Simulation summary

formula & symmetry & system & method & remark & result \\
\hline
Ru4SiGe & P21/c & 2 + 2 superlattice & HSE06 & doubtful: it includes the strain energy of another functional's geometry & enthalpy of formation -0.36 eV atom⁻¹ \\
AgAu2GeSe4 & I222 & - & r2SCAN+rVV10 & - & density of states at the Fermi level 0.69 per eV per atom \\
CaSe₃Y₂ & P3̄m1 & - & r2SCAN & - & phonon-limited resistivity at room temperature along the most conductive direction (r2SCAN, with any spin-orbit correction) 51.85 μΩ cm \\
monoclinic gallium(III) oxide & - & Ge–Cl complex (Ge(Ga)–Cl(O)) & PBE0 & - & (2+/0) defect level above the top of the valence band 4.22 eV \\
InMg₁₁Y & C2/m & - & r2SCAN & - & Im ε_inter at ħω = 0.5 eV 88; Im ε_inter at ħω = 0.75 eV 76; Im ε_inter at ħω = 1 eV 60; Im ε_inter at ħω = 1.25 eV 55; Im ε_inter at ħω = 1.5 eV 44; Im ε_inter at ħω = 2 eV 22 \\
B20 cobalt monosilicide & P2₁3 & mobile holes (h⁺) & r2SCAN + spin-orbit coupling & The undoped crystal's own electrons and holes change the coefficient by 10 μV/K or more up to 10²¹ per cm³ at 300 K, up to 10²¹ at 600 K and up to 10²¹ at 900 K, and the second set's often at heavier doping and lower temperature too. Those values, of which some even have their sign reversed, hang on the overlap, and on giving electrons and holes the same relaxation time. HSE06 gives these bands no gap & S (900 K, doping 1e+18 cm⁻³) -33 uV/K; S (900 K, doping 1e+19 cm⁻³) -32 uV/K; S (900 K, doping 1e+20 cm⁻³) -28 uV/K; S (900 K, doping 1e+21 cm⁻³) 16 uV/K \\
Ba4PdRe2O12 & C2/m & - & r2SCAN & - & CBM effective mass 2.60 m_0 \\
ZnTe(110)–V interface & - & - & r2SCAN & - & interface energy E_int 0.966 J/m^2 \\
SrCr2O4 & Pmmn & at 600 K & r2SCAN+U & - & median mean free path Λ of thermal energy carriers 11 nm; median group velocity of heat-carrying phonons 3.6 km/s; median relaxation time τ of the heat carriers 3.2 ps \\
AlBiCdTe & R3m & n-type carriers & HSE06 + spin-orbit coupling & - & max. power factor/τ (T = 300 K) 0.52 ×10¹⁰ W/(m K² s); max. power factor/τ (T = 600 K) 2.0 ×10¹⁰ W/(m K² s); max. power factor/τ (T = 900 K) 4.9 ×10¹⁰ W/(m K² s) \\
MoPt2-type Pt₂W & - & +1% biaxial strain in the (001) plane & HSE12 & - & minimum optical phonon frequency ω_min at the Γ point (imaginary modes negative) 110.4 cm^-1 \\
Br₂FeO₂Tl & Pmm2 & - & HSE06 & - & largest magnitude of the magnetisation integrated over one Fe-centred atomic sphere 3.94 μ_B \\
AlBa₂CuF₉ & P2₁ & - & r2SCAN & - & band-gap shift per unit pressure -19.0 meV/GPa; calculated volume deformation potential of the band gap aV 1.11 eV; calculated logarithmic volume derivative of the minimum direct bandgap 0.78 eV; normalized volume derivative of the magnetic moment, (V/M)(dM/dV) 0.00; hydrostatic bulk modulus 58.1 GPa \\
Hg₂P₄SiSn & I4̄ & n-type carriers & r2SCAN + spin-orbit coupling & The undoped crystal's own electrons and holes change the coefficient by 10 μV/K or more up to 10¹⁸ per cm³ at 900 K, and the second set's often at heavier doping and lower temperature too. Those values hang on the gap, and on giving electrons and holes the same relaxation time. r2SCAN usually makes a gap too narrow. HSE06 gives these bands a gap of 1.17 eV & max. power factor/τ (Seebeck magnitude ≥ 100 μV/K, T = 300 K) 1.0 ×10¹⁰ W/(m K² s); max. power factor/τ (Seebeck magnitude ≥ 100 μV/K, T = 600 K) 12 ×10¹⁰ W/(m K² s) \\
beta-silicon triboride & - & Sb at the Si position, site 8i at 0.23 0.25 0.56, in the growth that favours it most & r2SCAN with HSE06 band edges & further charges may be stable & defect formation energy ΔHD,q (q = +1, EF = EV) -0.68 eV; defect formation energy ΔHD,q (q = 0, EF = EV) 1.45 eV \\
In₂O₁₆Rb₂Te₆ & P1̄ & - & r2SCAN & - & convex hull distance ΔE_hull 0.0 meV/atom; energy of cohesion 3.90 eV atom⁻¹; mass density 5.11 g/cm3; formation energy with SOC -1.378 eV atom⁻¹ \\
stannite-type copper magnesium tin sulfide & - & Al at the Mg position, in the growth that favours it most & r2SCAN with HSE06 band edges & further charges may be stable & formation energy with the Fermi level at midgap 0.42 eV \\
baddeleyite (zirconium dioxide) & - & vacancy–Sr complex (v(O)–Sr(Zr)) & PBE0 & the host may rearrange around Sr_Zr–v_O(+2) & (2+/0) defect level above the top of the valence band 1.28 eV \\
Cu₃Mg₂Pd₃ & Pmmm & - & r2SCAN & - & bulk modulus B 131 GPa \\
C₁₄H₁₂Ag₂N₈S₂ & Aea2 & - & r2SCAN+rVV10 & - & mass density 2.22 g/cm3 \\
copper(I) vanadate & I4̄2m & - & r2SCAN + spin-orbit coupling & The undoped crystal's own electrons and holes change the coefficient by 10 μV/K or more up to 10²⁰ per cm³ at 600 K and up to 10²⁰ at 900 K, and the second set's often at heavier doping and lower temperature too. Those values, of which some even have their sign reversed, hang on the gap, and on giving electrons and holes the same relaxation time. r2SCAN usually makes a gap too narrow. HSE06 gives these bands a gap of 1.79 eV & relaxation-time-normalized electrical conductivity of the undoped crystal parallel to the a axis at room temperature 0.0011 ×10¹⁸ per Ω m s; relaxation-time-normalized electrical conductivity of the undoped crystal parallel to the a axis at 600 K 0.19 ×10¹⁸ per Ω m s; relaxation-time-normalized electrical conductivity of the undoped crystal parallel to the a axis at 900 K 1.3 ×10¹⁸ per Ω m s; intrinsic c-axis conductivity per unit relaxation time (σc/τ) at room temperature 0.0012 ×10¹⁸ per Ω m s; intrinsic c-axis conductivity per unit relaxation time (σc/τ) at T = 600 K 0.20 ×10¹⁸ per Ω m s; intrinsic c-axis conductivity per unit relaxation time (σc/τ) at T = 900 K 1.3 ×10¹⁸ per Ω m s \\
MgSb₂Sn₂ & Cmc2₁ & - & PBEsol & - & volume 27.5 Å³/atom \\
K₂S₃U & C2/m & - & r2SCAN+rVV10 & - & closest U–S contact distance 2.73 angstrom; closest K–S contact distance 3.02 angstrom \\
CsNpO2(CO3) & P63/mmc & - & r2SCAN & - & electron effective mass in the ab plane 34 m_0 \\
La₂Sb₃Sc & C2/m & - & r2SCAN+rVV10 & - & density of states at the Fermi level 0.12 per eV per atom \\
HKSn & Ama2 & -3% biaxial strain in the (001) plane & LDA & doubtful: it relaxed to a cell whose proportions differ from the given one's by over 8% & minimum optical phonon frequency ω_min at the Γ point (imaginary modes negative) 34.78 cm^-1 \\
Sc4CoNi2Rh & R-3m & - & r2SCAN & - & main component Vzz of the EFG tensor at Co 0.49 ×10²¹ V/m²; Co-site field-gradient asymmetry parameter 0.00; magnitude of CQ(Co) 4.94 MHz; frequency of the uppermost Co NQR line 1.06 MHz; main component Vzz of the EFG tensor at Ni 0.03 ×10²¹ V/m²; main component Vzz of the EFG tensor at Rh -0.91 ×10²¹ V/m² \\
CaCdCoF₆ & P3̄1c & - & r2SCAN+U & - & electron effective mass in the ab plane 0.55 m_0; electron effective mass along the c axis 0.56 m_0 \\
Ba₅F₅GaLiN₃ & Pnma & - & r2SCAN & - & hole eff. mass (b direction) 0.70 m_0; hole effective mass along [100] 8.6 m_0; hole effective mass along c 16 m_0 \\
Br₇ClTi₃ & Cm & - & r2SCAN+U+rVV10 & - & convex hull distance ΔE_hull 10 meV/atom; mass density 4.13 g/cm3 \\
AuPdZn & I4mm & +0.75% biaxial strain in the (001) plane & HSE12s & - & volume 15.5 Å³/atom \\
orthorhombic AIS & - & In 3d5/2 level & HSE06 & - & VBM-referenced binding energy (BE) 441.30 eV \\